marcasite-type iron diphosphide (Pnnm) by r2SCAN meta-GGA => modulus of rigidity 170 GPa, Young's modulus of elasticity 392 GPa, Poisson's ratio ν 0.15, theoretical density 5.18 g cm⁻³, inverse volume compressibility 185 GPa, elastic anisotropy index Aᵁ 0.45; vs measured: density 5.12 g/cm³ (X-ray)
La2Co3NiAs4 (P-4m2) by r2SCAN meta-GGA => modulus of rigidity 70.6 GPa, Young's modulus of elasticity 179 GPa, Poisson's ratio ν 0.26, theoretical density 8.03 g cm⁻³, inverse volume compressibility 126 GPa, elastic anisotropy index Aᵁ 0.17
Sr₃In₂As₄ (Pnnm) by r²SCAN+rVV10 => modulus of rigidity 28.8 GPa, Young's modulus of elasticity 71.3 GPa, Poisson's ratio ν 0.24, theoretical density 5.12 g cm⁻³, inverse volume compressibility 42.6 GPa, elastic anisotropy index Aᵁ 0.72
V5SiB2 (I4/mcm) by r2SCAN meta-GGA => modulus of rigidity 186 GPa, Young's modulus of elasticity 443 GPa, Poisson's ratio ν 0.19, theoretical density 5.71 g cm⁻³, inverse volume compressibility 239 GPa, elastic anisotropy index Aᵁ 0.03
FeCuSb₄ (P2/m) by r2SCAN meta-GGA => modulus of rigidity 29.9 GPa, Young's modulus of elasticity 78.0 GPa, Poisson's ratio ν 0.31, theoretical density 7.55 g cm⁻³, inverse volume compressibility 62.7 GPa, elastic anisotropy index Aᵁ 4.8
ordered K₀.₇₅Na₀.₂₅TaO₃ (Im3̄m) by r2SCAN meta-GGA => modulus of rigidity 131 GPa, Young's modulus of elasticity 324 GPa
Y4Pt3Si (Pmm2) by r2SCAN meta-GGA => modulus of rigidity 31.2 GPa, Young's modulus of elasticity 85.1 GPa, Poisson's ratio ν 0.36, theoretical density 9.02 g cm⁻³, inverse volume compressibility 104 GPa, elastic anisotropy index Aᵁ 0.68
Ni₂AuAl (P4/mmm) by r2SCAN meta-GGA => modulus of rigidity 88 GPa, Young's modulus of elasticity 228 GPa
BaSnOS (Pbcm) by r²SCAN+rVV10 => modulus of rigidity 12.3 GPa, Young's modulus of elasticity 32.3 GPa, Poisson's ratio ν 0.31, theoretical density 4.88 g cm⁻³, inverse volume compressibility 28.3 GPa, elastic anisotropy index Aᵁ 5.3
V₃Mo₂ (R3̄m) by r2SCAN meta-GGA => modulus of rigidity 70.3 GPa, Young's modulus of elasticity 191 GPa, Poisson's ratio ν 0.36, theoretical density 8.11 g cm⁻³, inverse volume compressibility 224 GPa, elastic anisotropy index Aᵁ 0.89
La₃Pd₆Ga₂ (Im3̄m) by r2SCAN meta-GGA => modulus of rigidity 38.1 GPa, Young's modulus of elasticity 98.3 GPa, Poisson's ratio ν 0.29, theoretical density 8.89 g cm⁻³, inverse volume compressibility 78.4 GPa, elastic anisotropy index Aᵁ 0.73
hafnium(IV) carbide (P6₃/mmc) by r2SCAN meta-GGA => modulus of rigidity 82 GPa, Young's modulus of elasticity 216 GPa; vs measured: HfC (B1 NaCl, Fm-3m): shear modulus 193 GPa; HfC (Fm-3m): Young's modulus 421 GPa (298 K)
CrZn₈ (I4/mmm) by r2SCAN meta-GGA => modulus of rigidity 38.7 GPa, Young's modulus of elasticity 102 GPa, Poisson's ratio ν 0.32, theoretical density 7.50 g cm⁻³, inverse volume compressibility 95.9 GPa, elastic anisotropy index Aᵁ 0.23
Sc₂Pt₄GaSn (Amm2) by r2SCAN meta-GGA => modulus of rigidity 49.6 GPa, Young's modulus of elasticity 134 GPa, Poisson's ratio ν 0.35, theoretical density 12.5 g cm⁻³, inverse volume compressibility 144 GPa, elastic anisotropy index Aᵁ 1.0
Sr₂Ga₂Al (C2/m) by r2SCAN meta-GGA => modulus of rigidity 26.1 GPa, Young's modulus of elasticity 64.1 GPa, Poisson's ratio ν 0.23, theoretical density 4.23 g cm⁻³, inverse volume compressibility 38.9 GPa, elastic anisotropy index Aᵁ 0.99
Co₅Mn₃O₁₆ (Cm) by r²SCAN+U => modulus of rigidity 87.9 GPa, Young's modulus of elasticity 222 GPa, Poisson's ratio ν 0.26, theoretical density 5.15 g cm⁻³, inverse volume compressibility 154 GPa, elastic anisotropy index Aᵁ 0.13
Th₆Mg₂₃ (Fm3̄m) by r2SCAN meta-GGA => modulus of rigidity 29.2 GPa, Young's modulus of elasticity 72.4 GPa, Poisson's ratio ν 0.24, theoretical density 4.44 g cm⁻³, inverse volume compressibility 46.4 GPa, elastic anisotropy index Aᵁ 0.40
caesium hypophosphite (Pnma) by r2SCAN meta-GGA => modulus of rigidity 3 GPa, Young's modulus of elasticity 9 GPa
Sr₂FeO₄ (I4/mmm) by r2SCAN meta-GGA => modulus of rigidity 71 GPa, Young's modulus of elasticity 179 GPa
Mn₃AlC (Pm3̄m) by r2SCAN meta-GGA => modulus of rigidity 79 GPa, Young's modulus of elasticity 193 GPa
CsPdH₂ (Cmcm) by r2SCAN meta-GGA => modulus of rigidity 6.5 GPa, Young's modulus of elasticity 17.7 GPa, Poisson's ratio ν 0.36, theoretical density 4.50 g cm⁻³, inverse volume compressibility 19.0 GPa, elastic anisotropy index Aᵁ 13
W₂O₃(PO₄)₂ (Pnma) by r²SCAN+U => modulus of rigidity 36 GPa, Young's modulus of elasticity 92 GPa
LiBeCr(PO₄)₂ (P3) by r²SCAN+U => modulus of rigidity 70 GPa, Young's modulus of elasticity 181 GPa
La2GaBi4 (P-4m2) by r²SCAN+rVV10 => modulus of rigidity 23.5 GPa, Young's modulus of elasticity 61.6 GPa, Poisson's ratio ν 0.31, theoretical density 9.08 g cm⁻³, inverse volume compressibility 52.2 GPa, elastic anisotropy index Aᵁ 1.9
FrAcS₂ (R3̄m) by r²SCAN+rVV10 => modulus of rigidity 20.3 GPa, Young's modulus of elasticity 51.7 GPa, Poisson's ratio ν 0.28, theoretical density 6.02 g cm⁻³, inverse volume compressibility 38.5 GPa, elastic anisotropy index Aᵁ 0.68
Y2MnC2 (C2/m) by r2SCAN meta-GGA => modulus of rigidity 67.9 GPa, Young's modulus of elasticity 167 GPa, Poisson's ratio ν 0.23, theoretical density 5.21 g cm⁻³, inverse volume compressibility 101 GPa, elastic anisotropy index Aᵁ 0.33
NaNd(SO₄)₂ (P1̄) by r2SCAN meta-GGA => modulus of rigidity 31.3 GPa, Young's modulus of elasticity 81.1 GPa, Poisson's ratio ν 0.29, theoretical density 3.89 g cm⁻³, inverse volume compressibility 62.9 GPa, elastic anisotropy index Aᵁ 1.4; vs measured: density 3.85 g/cm³ (pycnometry)
Rb₃HTe (Pm3̄m) by r²SCAN+rVV10 => modulus of rigidity 12 GPa, Young's modulus of elasticity 28 GPa
VAgSb (P4/nmm) by r2SCAN meta-GGA => modulus of rigidity 25.2 GPa, Young's modulus of elasticity 67.7 GPa, Poisson's ratio ν 0.35, theoretical density 7.56 g cm⁻³, inverse volume compressibility 73.5 GPa, elastic anisotropy index Aᵁ 2.4
HfNi₄P₂ (P4₂/mnm) by r2SCAN meta-GGA => modulus of rigidity 87 GPa, Young's modulus of elasticity 230 GPa
C10H14ClNO3 (P21) by r²SCAN+rVV10 => modulus of rigidity 4.5 GPa, Young's modulus of elasticity 12.1 GPa, Poisson's ratio ν 0.34, theoretical density 1.43 g cm⁻³, inverse volume compressibility 13.0 GPa, elastic anisotropy index Aᵁ 0.82
CaScBi (P4/nmm) by r2SCAN meta-GGA => modulus of rigidity 30 GPa, Young's modulus of elasticity 74 GPa